Calculated properties

MACE-MPA-0 (machine-learned potential) gives Ga₇PAs₆ in #119 a volume of the unit cell of 650.1 Å³ and a number of formula units Z of 2.

DFT (PBEsol) gives CaI₂ in #58 a volume of the unit cell of 238.6 Å³, a number of atoms in the cell of 6 and a volume per atom of 39.77 Å³.